DFT results

Ba2ZnSb2 (space group Ibam), (130) surface, ending in Ba over Sb and BaSb, from the bulk band edges by r2SCAN+rVV10 -> surface ionization potential 2.80 eV